r²SCAN+rVV10 run on La4Bi2N2S [C2/m] finished: N quadrupolar coupling constant CQ (absolute value) = 0.688 MHz, frequency of the uppermost N NQR line = 0.592 MHz, Vzz(S) = -1.13 ×10²¹ V/m², EFG asymmetry parameter η at the S site = 0.50, S quadrupolar coupling constant CQ (absolute value) = 1.90 MHz, frequency of the uppermost S NQR line = 0.987 MHz
r²SCAN run on AlGaAs2 [Pmm2, no. 25] finished: min. optical phonon freq. at Γ (imag. as negative) = 63.44 1/cm, direction-averaged optical dielectric constant = 9.690, isotropically averaged refractive index n(λ → ∞) = 3.113
GGA-PBEsol run on Ti2Co3Ir [R-3m] finished: atomic volume = 13 Å^3/atom
BLYP run on Fe5Si [P-62m], +1% biaxial strain in the (0001) plane, other dimensions held finished: density of states within about 0.2 eV of the Fermi energy = 1.181 states/eV per atom, DOS spin polarization near EF = -53.71 %, max. atomic spin moment ms = 2.444 Bohr magnetons
r²SCAN+rVV10 run on C2H13NO12Se2U [P-1, no. 2] finished: energy above the hull (EAH) = 280 meV per atom, crystal binding energy relative to isolated atoms = 4.11 eV atom⁻¹, calculated density = 3.37 g/cm^3, SOC-corrected formation energy = -1.012 eV atom⁻¹
r²SCAN+rVV10 run on amorphous arsenic-tellurium-selenium (37 at.% As, 35 at.% Te and 28 at.% Se) (remark: a learned potential made the glass) finished: mass density (ρ) = 4.998 g/cm^3, E = 17.957 GPa, CN_avg = 2.410, mean bond distance = 2.561 angstrom, formation energy relative to the pure elements = 0.047 eV atom⁻¹
r²SCAN with HSE06 band edges run on Mg2AsN3 [Cmc2_1, no. 36], N_As defect finished: (4+/3+) transition level below the conduction band = 4.06 eV, (+/0) donor level above the valence band = 1.51 eV, (+/0) donor level below the conduction band = 2.59 eV, (0/-) acceptor level above the valence band = 3.04 eV, (0/-) acceptor level below the conduction band = 1.06 eV
r²SCAN+rVV10 run on alpha-Zr [P6_3/mmc, no. 194] finished: r2SCAN+rVV10 work of adhesion to MgO(001) = 1.17 J/m2, γ_int with MgO(001) (r2SCAN+rVV10) = 2.02 J/m2, ratio of work of adhesion to work of cohesion for the interface with MgO(001) (DFT, r2SCAN+rVV10) = 0.30
r²SCAN run on Rh3HoB2 [P6/mmm, no. 191] finished: G = 115 GPa, E = 295 GPa, Poisson's ratio = 0.29, calculated density = 10.6 g/cm^3, bulk modulus = 229 GPa, elastic anisotropy (universal index) = 0.24
r²SCAN run on Hf6Ge2B [P-62m, no. 189] finished: density of states at the Fermi energy including spin-orbit interaction = 0.42 per eV per atom
r²SCAN+rVV10 with HSE06 band edges run on monoclinic InSe [C2/m, no. 12], V_In defect (remark: further charges may be stable) finished: (3+/+) transition level above the valence band = 0.05 eV, (3+/+) transition level below the conduction band = 1.53 eV, (+/0) donor level above the valence band = 0.32 eV, (+/0) donor level below the conduction band = 1.25 eV, (0/-) acceptor level above the valence band = 0.36 eV, (0/-) acceptor level below the conduction band = 1.22 eV
r²SCAN run on In2SrBa [Fm-3m, no. 225] finished: intraband plasma frequency = 4.01 eV, r.m.s. Fermi speed = 6.08 ×10⁵ m/s, resistivity–mean free path product (ρλ) = 20.4 ×10⁻¹⁶ Ω m²